Simulation summary

- Li3ZrV2Se6 [No. 12]: r²SCAN E(VB) − E(VB−1) in the spin channel of the valence-band maximum 0.02 eV
- GdThTe4 [No. 44]: r²SCAN+rVV10 nearest-neighbour Gd–Te distance 3.08 Å, nearest-neighbour Te–Te distance 3.08 Å, nearest-neighbour Th–Te distance 3.13 Å
- Mg3Cd2Zn3S8 [Pm], Sb substituting for Mg (site 3 of 3), 1 in 6: r²SCAN lattice constant a 6.903 Å, b-axis lattice constant 3.939 Å, unit cell dimension c 13.23 Å, mean distance between the dopant and its 4 nearest neighbours 2.720 Å, change in average atomic volume 1.449 %
- MnTiV2O6 [No. 1]: r²SCAN+U shifted to the HSE06 gap RI at 589 nm (52° from the c axis) 2.44, n(589 nm) at 10° from the a axis 2.54, RI at 589 nm (44° from the c axis) 2.73
- YOF [No. 14]: r²SCAN elastic tensor component C11 201 GPa, elastic tensor component C12 85.7 GPa, elastic tensor component C13 90.0 GPa, elastic tensor component C22 226 GPa, elastic tensor component C23 74.9 GPa, elastic tensor component C33 237 GPa
- PtTeSe [No. 156]: r²SCAN+rVV10 Bader partial charge averaged over Pt sites -0.19 e, Bader partial charge averaged over Te sites 0.42 e, Bader partial charge averaged over Se sites -0.23 e
- RbLi4NbO5 [No. 2]: r²SCAN shifted to the HSE06 gap RI at 589 nm (26° from the c axis) 1.85, n(589 nm) at 35° from the b axis 1.88, n(589 nm) at 8° from the a axis 1.90
- Co3Ni3Rh2 [Pmmn]: r²SCAN Bader partial charge averaged over Co sites 0.27 e, Bader partial charge averaged over Ni sites -0.01 e, Bader partial charge averaged over Rh sites -0.40 e
- 9R perovskite BaSiO3: r²SCAN effective mass of electrons in the (001) plane 0.37 m0, electron effective mass me* along the c direction 0.71 m0
- Sc3RhGa2 [P4/mmm]: r²SCAN orbital-resolved DOS at EF for Sc 3d (eV⁻¹ per Sc atom) 0.46, orbital-resolved DOS at EF for Rh 4d (eV⁻¹ per Rh atom) 0.60, orbital-resolved DOS at EF for Ga 4s (eV⁻¹ per Ga atom) 0.034, orbital-resolved DOS at EF for Ga 4p (eV⁻¹ per Ga atom) 0.20
- ScAlO3 [No. 12]: r²SCAN+rVV10 formation enthalpy -3.60 eV/atom
- Sr2Ge3 [Cmcm]: r²SCAN average Bader volume per Sr atom 21.0 Å3, average Bader volume per Ge atom 31.3 Å3
- Na2SrNpCl8 [P2/m]: r²SCAN+rVV10 magnetisation μ0M 0.10 T
- MnSbTe [No. 14]: r²SCAN+rVV10 Mn-site Vzz 0.80 ×10²¹ V/m², asymmetry parameter of the electric field gradient at Mn 0.43, Mn quadrupolar coupling constant CQ (absolute value) 6.37 MHz, highest nuclear quadrupole resonance frequency of manganese 1.85 MHz, Sb-site Vzz 40.8 ×10²¹ V/m², asymmetry parameter of the electric field gradient at Sb 0.17
- Ni3Rh4 [Immm]: r²SCAN worst-axis resistivity scaling figure of merit ρ0 × λ 9.92 ×10⁻¹⁶ Ω m², spin polarization of the current -17 %
- CaZn2Si2 [No. 139]: r²SCAN (remark: doubtful) mean atomic volume 17.9 A^3/atom